First-principles data

r2SCAN+rVV10 predicts that GeSbTe3 in R3m has a frequency of the lowest Γ-point optical mode (negative values denote imaginary frequencies) of 40.51 cm^-1.

LDA predicts that Hf5Mn4Fe in P4/mmm has a magnetic moment per atom of 0.00 μ_B/atom.

r²SCAN gives Y2Mo3Ge4 in P21/c a mean Y Bader volume of 14.7 Å^3, a mean Mo Bader volume of 17.4 Å^3 and a mean Ge Bader volume of 19.5 Å^3.

r²SCAN predicts that orthorhombic Ba₃Cu₉Zn₂ in Immm has a volume-normalised absorption cross-section of a small spherical particle in water over 400–700 nm of 26 μm²/μm³ and a volume-normalised absorption cross-section of a small spherical particle in water over 700–1350 nm of 5.0 μm²/μm³.

HSE predicts that V3B3C in Cmcm has a calculated VBM–CBM gap of 0.00 eV.

SevenNet-l3i5 (machine-learned potential) gives monoclinic Ca₂SnGeS₄ in P2/m (same cell size and shape as Ca₂SnGeSe₄) a frequency of the lowest Γ-point optical mode (negative values denote imaginary frequencies) of -105.2 cm^-1.

r²SCAN predicts that orthorhombic Ta₆Nb₅Sb in Immm has a DOS at the Fermi level (SOC included) of 1.08 per eV per atom.

r²SCAN gives triclinic SrCa₂Si₃O₉ in P1̄ a single-crystal elastic constant C11 of 155 GPa, a single-crystal elastic constant C12 of 49.3 GPa, a single-crystal elastic constant C13 of 41.9 GPa, a single-crystal elastic constant C22 of 152 GPa, a single-crystal elastic constant C23 of 43.4 GPa and a single-crystal elastic constant C33 of 190 GPa.